Task: estimate the DFT-r2SCAN result for ReN2 (space group P21/c).
Answer: mean Bader atomic volume of rhenium 10.4 Å3 and mean Bader atomic volume of nitrogen 8.2 Å3

Task: estimate the r2SCAN+rVV10 result for Ce₄As₃ (space group I4̄3d, #220).
Answer: mean Bader atomic volume of cerium 23.1 Å3 and mean Bader atomic volume of arsenic 31.3 Å3

Q: What does r2SCAN+rVV10 give for NpB₂O₆ (space group C2, #5)?
A: The mean Bader atomic volume of neptunium is 14.4 Å3, the mean Bader atomic volume of boron is 1.5 Å3 and the mean Bader atomic volume of oxygen is 15.7 Å3.

Task: estimate the DFT-r2SCAN result for CrRh9Pt2 (space group P4/mmm).
Answer: mean Bader atomic volume of chromium 9.6 Å3, mean Bader atomic volume of rhodium 14.0 Å3 and mean Bader atomic volume of platinum 15.7 Å3